Computed values

Formula & Space group & Theory & Result \\
\hline
RbCuAsSe3 & P21/m & r2SCAN+rVV10 & energy above hull 66 meV/atom; cohesive energy 3.17 eV/atom; states at Fermi level 0.54 per eV per atom; unenhanced Sommerfeld coefficient 7.62 mJ/(mol K²); density 4.92 g/cm³ \\
TaBaP & P4/nmm & r2SCAN+rVV10 & energy above hull 131 meV/atom; cohesive energy 5.58 eV/atom; states at Fermi level 0.31 per eV per atom; unenhanced Sommerfeld coefficient 2.16 mJ/(mol K²); density 6.79 g/cm³; formation energy with spin-orbit coupling -0.872 eV/atom \\
Pd₂LaCa & Amm2 & r²SCAN & energy above hull 0.0 meV/atom; cohesive energy 4.34 eV/atom; states at Fermi level 0.55 per eV per atom; unenhanced Sommerfeld coefficient 5.20 mJ/(mol K²); density 6.66 g/cm³ \\
CsCd13 & Fm-3c & r²SCAN & energy above hull 0.0 meV/atom; cohesive energy 1.13 eV/atom; states at Fermi level 0.21 per eV per atom; unenhanced Sommerfeld coefficient 7.0 mJ/(mol K²); density 7.82 g/cm³ \\
Ni₂YCa & R3m & r2SCAN+rVV10 & energy above hull 98 meV/atom; cohesive energy 4.27 eV/atom; states at Fermi level 0.55 per eV per atom; unenhanced Sommerfeld coefficient 5.20 mJ/(mol K²); density 4.33 g/cm³ \\
Ca2Ir3ZnSi4 & P-4m2 & r²SCAN & energy above hull 94 meV/atom; cohesive energy 5.33 eV/atom; states at Fermi level 0.49 per eV per atom; unenhanced Sommerfeld coefficient 11.6 mJ/(mol K²); density 8.20 g/cm³; formation energy with spin-orbit coupling -0.759 eV/atom \\
OsRb₂CsBr₈ & P1̄ & r2SCAN+rVV10 & energy above hull 82 meV/atom; cohesive energy 3.00 eV/atom; states at Fermi level 0.49 per eV per atom; unenhanced Sommerfeld coefficient 13.9 mJ/(mol K²); density 4.55 g/cm³; formation energy with spin-orbit coupling -1.100 eV/atom \\
Ga₆AgBa & P4/mmm & r²SCAN & energy above hull 1 meV/atom; cohesive energy 3.06 eV/atom; states at Fermi level 0.28 per eV per atom; unenhanced Sommerfeld coefficient 5.28 mJ/(mol K²); density 6.54 g/cm³ \\
ZnSc₅ & C2/m & r²SCAN & energy above hull 64 meV/atom; cohesive energy 3.68 eV/atom; states at Fermi level 0.98 per eV per atom; unenhanced Sommerfeld coefficient 13.86 mJ/(mol K²); density 3.50 g/cm³ \\
Ni4InSi & Pmc21 & r²SCAN & energy above hull 108 meV/atom; cohesive energy 4.54 eV/atom; states at Fermi level 0.32 per eV per atom; unenhanced Sommerfeld coefficient 4.56 mJ/(mol K²); density 8.57 g/cm³ \\
Pd₃Mg & Fm3̄m & r²SCAN & energy above hull 43 meV/atom; cohesive energy 3.93 eV/atom; states at Fermi level 0.27 per eV per atom; unenhanced Sommerfeld coefficient 2.52 mJ/(mol K²); density 9.30 g/cm³ \\
Ag₉Hf & C2/m & r²SCAN & energy above hull 47 meV/atom; cohesive energy 3.19 eV/atom; states at Fermi level 0.38 per eV per atom; unenhanced Sommerfeld coefficient 8.9 mJ/(mol K²); density 10.87 g/cm³; formation energy with spin-orbit coupling 0.024 eV/atom \\